{"compound": "NaFe2I8", "space_group": "C2/m", "method": "r2SCAN+U+rVV10", "formation energy from the elements [eV/atom]": -0.4}
{"compound": "hexagonal perovskite Ba5Ta4O15", "system": "vacant oxygen site, site 6i at 0.16 0.84 0.39, in the growth that favours it most", "method": "r2SCAN with HSE06 band edges", "remark": "further charges may be stable", "energy of formation for net charge +2 with the electron chemical potential at the VBM [eV]": -6.53, "energy of formation for net charge +1 with the electron chemical potential at the VBM [eV]": -2.89}
{"compound": "baddeleyite-type titanium dioxide", "system": "hole carriers", "method": "r2SCAN+SOC", "absolute Seebeck coefficient S(T = 600 K) at doping level N = 1e+18 cm⁻³ [uV/K]": 762, "absolute Seebeck coefficient S(T = 600 K) at doping level N = 1e+19 cm⁻³ [uV/K]": 564, "absolute Seebeck coefficient S(T = 600 K) at doping level N = 1e+20 cm⁻³ [uV/K]": 367, "absolute Seebeck coefficient S(T = 600 K) at doping level N = 1e+21 cm⁻³ [uV/K]": 180}
{"compound": "MgGa2Se2S2", "space_group": "#166", "system": "vacant selenium site", "method": "HSE06", "remark": "further charges may be stable", "(2+/0) transition level above the valence band [eV]": 0.86, "(2+/0) transition level below the conduction band [eV]": 1.52, "(0/−) acceptor level above the valence band [eV]": 1.98, "(0/−) acceptor level below the conduction band [eV]": 0.40, "(−/2−) double acceptor level above the valence band [eV]": 1.99, "(−/2−) double acceptor level below the conduction band [eV]": 0.39}
{"compound": "BeWO4 (beryllium tungstate)", "space_group": "#215", "method": "r2SCAN+U", "formation energy from the elements [eV/atom]": -2.3}
{"compound": "Heusler Co2MnSn", "method": "PBEsol", "Drude plasma energy ħω_p in the majority-spin channel [eV]": 4.6, "majority-spin electronic density of states N_↑(EF) [per eV per atom]": 0.29, "majority-spin electron–phonon coupling constant λ": 0.17, "λtr (majority spin)": 0.18, "plasma frequency of the minority-spin carriers [eV]": 0.50, "minority-spin density of states at the Fermi level [per eV per atom]": 0.025}
{"compound": "interface between crystalline IrNb and Al2O3, interfacial oxygen 2 nm⁻²", "method": "r2SCAN", "remark": "a learned potential made the glass", "separated-electrode WF [eV]": 4.682, "ideal work of separation with unrelaxed surfaces [J/m²]": 2.862}
{"compound": "ZnAu2F8", "space_group": "#14", "system": "substitutional iron on the zinc site", "method": "r2SCAN with HSE06 band edges", "emission FWHM at 300 K for hole capture in charge state 0 [eV]": 0.39}
{"compound": "NbRuGe", "space_group": "#187", "system": "neutral ruthenium on the niobium site, 36-atom cell", "method": "vdW-DF3-opt2", "electronic DOS in a window of about ±0.4 eV centered on the Fermi energy [states/eV per atom]": 0.542}
{"compound": "crednerite CuMnO2", "method": "PBE+D3", "aggregate shear modulus [GPa]": 40.0, "isotropic Young's modulus [GPa]": 108, "Poisson coefficient ν in the isotropic approximation": 0.346, "elastic stiffness coefficient c11 [GPa]": 112, "elastic stiffness coefficient c12 [GPa]": 55.4, "elastic stiffness coefficient c13 [GPa]": 83.5}
{"compound": "Hf2Pt3S7Se3", "space_group": "#8", "system": "isolated sheet, 1 layer", "method": "rVV10", "cleaving energy [J/m²]": 0.4}
{"compound": "AuGe12Si16P3", "space_group": "P1", "method": "r2SCAN shifted to the HSE06 gap", "long-wavelength refractive index": 3.82, "ε_inf": 14.6, "optical constant n at 589 nm": 4.36, "Δn(λ → ∞)": 0.110, "Δn at 589 nm": 0.211, "photon energy at which the direct absorption coefficient reaches 1 μm⁻¹ [eV]": 0.87}